Calculated properties

| Crystal | Space group | System | Theory | Result |
|---|---|---|---|---|
| HfSc2Ga4 | Immm | - | SevenNet-0 (machine-learned potential) | frequency of the lowest Γ-point optical mode (negative values denote imaginary frequencies) 47.21 cm-1 |
| BaCaBeSb<sub>2</sub> | Cmc2<sub>1</sub>, orthorhombic | - | GGA-PBEsol | frequency of the lowest Γ-point optical mode (negative values denote imaginary frequencies) 53.83 cm-1 |
| TiWVC<sub>3</sub> | P3m1, trigonal | - | GGA-PBEsol | frequency of the lowest Γ-point optical mode (negative values denote imaginary frequencies) 119.1 cm-1 |
| BeZn<sub>4</sub>S<sub>3</sub>Te<sub>2</sub> | R3m, rhombohedral | (10-10) plane strained biaxially by -2% | r²SCAN | frequency of the lowest Γ-point optical mode (negative values denote imaginary frequencies) 33.05 cm-1 |
| KNa<sub>2</sub>P | Fm-3m, cubic | - | PBEsol+D3(BJ) | frequency of the lowest Γ-point optical mode (negative values denote imaginary frequencies) 148.6 cm-1 |
| TiBiS2 | P-6m2 | +1.8% shear strain between [11-20] and [0001] | HSE06 | frequency of the lowest Γ-point optical mode (negative values denote imaginary frequencies) 46.12 cm-1 |
| Ta8In | I4/mmm | - | r²SCAN | frequency of the lowest Γ-point optical mode (negative values denote imaginary frequencies) 69.79 cm-1 |
| WPt<sub>5</sub> | P-62m, hexagonal | - | GGA-PBEsol | frequency of the lowest Γ-point optical mode (negative values denote imaginary frequencies) 80.18 cm-1 |
| Hg<sub>2</sub>SeTe | R3m, rhombohedral | (11-20) plane strained biaxially by +4.5% | PET-OMat-S (machine-learned potential) | frequency of the lowest Γ-point optical mode (negative values denote imaginary frequencies) 18.03 cm-1 |
| Ca<sub>3</sub>N<sub>2</sub> | P6<sub>3</sub>/mmc, hexagonal | - | GGA-PBEsol | frequency of the lowest Γ-point optical mode (negative values denote imaginary frequencies) 84.51 cm-1; average high-frequency dielectric constant 5.898; long-wavelength index of refraction (isotropic average) 2.429 |
| 1T-SnSe2 | P-3m1 | +2.25% shear strain between [11-20] and [0001] | LDA | frequency of the lowest Γ-point optical mode (negative values denote imaginary frequencies) 125.9 cm-1 |
| ScAt<sub>3</sub> | Cmcm, orthorhombic | - | rVV10 | frequency of the lowest Γ-point optical mode (negative values denote imaginary frequencies) 20.13 cm-1 |